* LaCeCu2Si2 (P-3m1): r2SCAN unit-cell volume 125.7 Å³, number of formula units Z 1
* Cd2MgS2Se (Imm2): SCAN+rVV10 cell volume V (12 atoms) 302.0 Å³
* Ti4SiC2Sb (P-6m2): r2SCAN cell volume 111.1 Å³, number of formula units Z 1
* VPdS2 (P-6m2): OFR2 unit cell volume 62.36 Å³, number of atoms in the cell 4, volume per atom 15.59 Å³
* LaTe3 (Cmcm): vdW-DF3-opt2 unit cell volume 510.4 Å³, number of atoms in the cell 16
* beta-NiAl: HSE06 volume of the unit cell 23.54 Å³, number of atoms in the cell 2
* YSn4Sb5 (R-3m): r2SCAN unit-cell volume (hexagonal axes, 30 atoms) 883.5 Å³
* Co2IrAl3 (P-3m1): PBEsol cell volume V 72.43 Å³, number of formula units Z 1, volume per atom 12.07 Å³
* CoPt5Ni2 (I4/mmm): PBEsol cell volume 216.5 Å³, number of formula units Z 2
* La5IrS4 (I4/m): r2SCAN+rVV10 unit-cell volume 517.2 Å³, number of formula units Z 2
* NiCu3As2 (P-4m2): LDA cell volume 77.88 Å³, number of atoms in the cell 6
* ScInAl2N4 (I-4): PBEsol unit cell volume 199.3 Å³, number of formula units Z 2